C22H14N2 (P2_1/c, no. 14), pressure: 4.5 GPa by r²SCAN+D3(BJ) → longest N–X distance (X = first-shell neighbor) 1.010 Å, ΔV/V -15.13 %